Calculated properties

(10-1) triclinic B2 Fe2 O5 surface (P-1, #2), O termination above Fe, B and O by r2SCAN+U => μ_loc (topmost Fe atoms) 3.30 Bohr magnetons
RbGeI3(110) on AlAs(110) by r2SCAN+rVV10 => interfacial work of separation 0.30 J m-2, shortest nearest-neighbour distance across the interface 2.85 Å, dipole-induced potential shift at the interface -0.91 eV
cubic Cs2 Cu1 F6 Rb1 (Fm-3m, #225) by r2SCAN shifted to the HSE06 gap => E_onset (direct absorption, α = 10/μm) 4.33 eV, absorption coefficient at 589 nm from direct transitions 0.00 per μm, maximum theoretical PV efficiency for a 0.5-micrometer-thick absorber (direct absorption only) 0.0 %
MgHgSi2P4 (I-4) by r²SCAN => maximum directional lattice thermal conductivity at 300 K from the Boltzmann transport equation with r2SCAN 7.40 W/(m K)
hexagonal Ga1 Rh1 V1 (P63/mmc, #194) by r²SCAN => bandwidth of hyperbolic dispersion 0.02 eV, average interband ε₂ between 800 and 2500 nm 47
La2RhCuGe2 (P-6m2) by r²SCAN => position of the reflectivity dip 500 nm, reflectance at the dip 35 %
Cu3HgTe4 (P-43m) by GGA-PBEsol => E_f 0.0 eV/atom
CaNi3(CO3)4 (R32) by r2SCAN+U => specific heat at constant volume at 298 K 0.674 J/g·K
tetragonal In2 Se5 (I4/m, #87) by r2SCAN+rVV10 => lattice vibrational free energy at 50 K 23 meV atom⁻¹, lattice vibrational free energy at 100 K 17 meV atom⁻¹, lattice vibrational free energy at 200 K -9 meV atom⁻¹, lattice vibrational free energy at 298 K -47 meV atom⁻¹, lattice vibrational free energy at 600 K -204 meV atom⁻¹, lattice vibrational free energy at 1000 K -474 meV atom⁻¹
tetragonal Ag1 Ba2 Ge4 Zn3 (P-4m2, #115) by r²SCAN => calculated bandgap energy 0.0 eV
hexagonal Cd2 Ho1 (P6/mmm, #191) by r²SCAN => interband contribution to ε_2 at 3 eV 11, interband contribution to ε_2 at 5 eV 6.7
tetragonal As1 Ga1 Pd5 (P4/mmm, #123) by r²SCAN => E_f -0.5 eV/atom
orthorhombic C1 Ge3 Si2 Sn2 (Amm2, #38), uniaxial [001] strain of -1.5% by r²SCAN (remark: doubtful: the k-mesh, or the interpolation on it, may be too coarse) => DOS within ~0.2 eV of E_F 0.117 states/eV per atom
rhombohedral Ca6 O17 P4 Sr1 (R-3m, #166), positive charge carriers (holes) by r2SCAN with spin–orbit coupling (remark: The holes are so heavy that they may hop rather than move in bands, which the calculation assumes) => max. power factor/τ (T = 300 K) 7.5 ×10¹⁰ W/(m K² s), max. power factor/τ (T = 600 K) 6.4 ×10¹⁰ W/(m K² s), max. power factor/τ (T = 900 K) 5.1 ×10¹⁰ W/(m K² s)
LiMgPdSn-type MnFeCoGa by PBEsol+SOC => calculated bandgap energy 0.0 eV
monoclinic As1 Au1 O1 S1 (P21, #4), nitrogen on the oxygen site (N_O), 2a (0.3, 0.63, 0.62) by DD-RSH-CAM => (+/0) CTL above the VBM 0.16 eV, (+/0) CTL below the CBM 3.40 eV, (0/-) CTL above the VBM 1.50 eV, (0/-) CTL below the CBM 2.06 eV
monoclinic Al1 Br1 Hg1 S1 (Cm, #8) by MACE-MPA-0 (machine-learned potential) (remark: doubtful: it relaxed to a cell whose proportions differ from the given one's by over 8%; without LO-TO splitting) => highest-frequency Γ mode without LO–TO splitting 484 cm⁻¹
monoclinic Cl4 Zr1 (P2/c, #13) by r2SCAN+rVV10 and r2SCAN => dominant Raman mode frequency 405 cm⁻¹, percent area of the most intense Raman band 25, scattering efficiency of the strongest Raman line 280 ×10⁻⁹ per cm per sr, total Raman scattering efficiency 1100 ×10⁻⁹ per cm per sr, average electronic dielectric constant 3.27
orthorhombic N3 Ta2 V1 (Amm2, #38) by SevenNet-0 (machine-learned potential) => softest optical mode frequency at q = 0 (negative if unstable) 82.91 cm⁻¹
monoclinic Ir1 S6 Ta2 (C2/m, #12) by r2SCAN+rVV10 => 5d-projected electron count per Ir site in the occupied bands 7.6, Ir 5d-band center vs. E_F (occupied states) -2.49 eV, 5d-projected electron count per Ta site in the occupied bands 3.7, 3p-projected electron count per S site in the occupied bands 4.4, S 3p-band center vs. E_F (occupied states) -3.28 eV
trigonal As2 Cs2 Pb1 S6 (P-3m1, #164) by r2SCAN+rVV10 => volume 29 Å³/atom
Cd3Hg2SeTe4 (R3m), -0.8% biaxial strain in the (10-10) plane by SevenNet-0 (machine-learned potential) => softest optical mode frequency at q = 0 (negative if unstable) 15.76 cm⁻¹
trigonal Bi1 Sb1 Te2 (P3m1, #156) by r2SCAN+rVV10 => electronic density of states N(E_F) with SO coupling 0.05 per eV per atom
orthorhombic Ba1 Ga6 Mg2 (Immm, #71) by r²SCAN => density of states at the Fermi energy 0.28 per eV per atom